Calculated properties

formula	symmetry	system	method	result
GeTe2F12	Pnnm, no. 58	-	r2SCAN	energy above the ground-state hull 0.0 meV per atom; E_coh 3.64 eV/atom; density 3.77 g/cm3; formation energy with SOC -2.362 eV/atom
La2Cr3O12	Fddd, no. 70	-	r2SCAN	minimum Cr–O interatomic distance 1.61 angstrom; minimum La–O interatomic distance 2.37 angstrom
La2ZrScGe2	Immm, no. 71	-	r2SCAN	cell volume per atom 25.8 Å³ per atom
La2Th3	R-3m, no. 166	-	r2SCAN+rVV10	cell volume per atom 32.8 Å³ per atom
V3Mo2Pd	P4/mmm, no. 123	-	r2SCAN	E_form -0.12 eV/atom
La2Si4CN6	Pnma, no. 62	free holes	r2SCAN + SOC	thermoelectric power at 300 K and a carrier density of 1e+18 cm⁻³ 564 μV/K; thermoelectric power at 300 K and a carrier density of 1e+19 cm⁻³ 367 μV/K; thermoelectric power at 300 K and a carrier density of 1e+20 cm⁻³ 180 μV/K; thermoelectric power at 300 K and a carrier density of 1e+21 cm⁻³ 52 μV/K
MgRh2Sn	Fm-3m, no. 225	(221) surface	r2SCAN	specific surface energy 1.60 J/m²
Si0.73La0.14Al0.13O1.87 glass	-	-	a learned potential	density 2.874 g/cm3; atomic density 67.617 atoms/nm³; average cation CN 4.388